DFT results

intermetallic TaCoIrZn (F4̄3m) was studied in r2SCAN, where its R(450 nm) equals 50 %, its R(550 nm) equals 49 %, its R(633 nm) equals 48 % and its R(650 nm) equals 48 %. Within r2SCAN, the zirconium niobium nitride Zr₃NbN (Pm3̄m) is found to have a R(450 nm) of 53 %, a R(550 nm) of 55 %, a R(633 nm) of 59 % and a R(650 nm) of 59 %. intermetallic LaPd₂Zn (Pnma) was studied in r2SCAN, where its R(450 nm) equals 49 %, its R(550 nm) equals 49 %, its R(633 nm) equals 51 % and its R(650 nm) equals 52 %. intermetallic Nb₆MoPt (I4/mmm) was studied in r2SCAN, where its R(450 nm) equals 59 %, its R(550 nm) equals 63 %, its R(633 nm) equals 67 % and its R(650 nm) equals 68 %. Within r2SCAN, intermetallic Fe₂CuAl (I4/mmm) is found to have a R(450 nm) of 50 %, a R(550 nm) of 55 %, a R(633 nm) of 60 % and a R(650 nm) of 61 %. Zr₈O₃N₂ (C2/m) was studied in r2SCAN, where its R(450 nm) equals 45 %, its R(550 nm) equals 46 %, its R(633 nm) equals 47 % and its R(650 nm) equals 47 %. Within r2SCAN, Sr4Ir2In3 (C2/m) is found to have a R(450 nm) of 44 %, a R(550 nm) of 48 %, a R(633 nm) of 54 % and a R(650 nm) of 55 %. the lanthanum yttrium phosphide La₄YP₅ (I4/m) was studied in r2SCAN+rVV10, where its R(450 nm) equals 32 %, its R(550 nm) equals 31 %, its R(633 nm) equals 34 % and its R(650 nm) equals 34 %. the lanthanum nickel ruthenium boride LaNi₂RuB (P4/mmm) was studied in r2SCAN, where its R(450 nm) equals 54 %, its R(550 nm) equals 54 %, its R(633 nm) equals 53 % and its R(650 nm) equals 52 %. MgIn6Sn (P4/mmm) was studied in r2SCAN, where its R(450 nm) equals 90 %, its R(550 nm) equals 90 %, its R(633 nm) equals 90 % and its R(650 nm) equals 89 %. the palladium platinum germanide Pd₂PtGe (P4/mmm) was studied in r2SCAN, where its R(450 nm) equals 65 %, its R(550 nm) equals 67 %, its R(633 nm) equals 66 % and its R(650 nm) equals 64 %. intermetallic YZr₂Al (Cmcm) was studied in r2SCAN, where its R(450 nm) equals 53 %, its R(550 nm) equals 48 %, its R(633 nm) equals 54 % and its R(650 nm) equals 55 %. intermetallic La₈Ga₂Bi (C2/m) was studied in r2SCAN, where its R(450 nm) equals 59 %, its R(550 nm) equals 62 %, its R(633 nm) equals 63 % and its R(650 nm) equals 64 %. the niobium aluminum tin carbide Nb₄AlSnC₂ (P6̄m2) was studied in r2SCAN, where its R(450 nm) equals 48 %, its R(550 nm) equals 46 %, its R(633 nm) equals 46 % and its R(650 nm) equals 46 %. Within r2SCAN, intermetallic Pd₃Au₃Ga₂ (P6̄2m) is found to have a R(450 nm) of 50 %, a R(550 nm) of 46 %, a R(633 nm) of 56 % and a R(650 nm) of 59 %. Within r2SCAN, intermetallic Ba₂CuZn₄Ga₃ (P4̄m2) is found to have a R(450 nm) of 51 %, a R(550 nm) of 57 %, a R(633 nm) of 60 % and a R(650 nm) of 60 %.